Computed values

ScPdSn$_{4}$ (I4/mcm, no. 140) by r2SCAN → interband ε$_{2}$ at 0.5 eV 55, interband ε$_{2}$ at 0.75 eV 69, interband ε$_{2}$ at 1 eV 48, interband ε$_{2}$ at 1.25 eV 40, interband ε$_{2}$ at 1.5 eV 37, interband ε$_{2}$ at 2 eV 22
RuRh$_{5}$Ga$_{6}$ (Immm, no. 71) by r2SCAN → interband ε$_{2}$ at 0.5 eV 20, interband ε$_{2}$ at 0.75 eV 17, interband ε$_{2}$ at 1 eV 20, interband ε$_{2}$ at 1.25 eV 22, interband ε$_{2}$ at 1.5 eV 19, interband ε$_{2}$ at 2 eV 18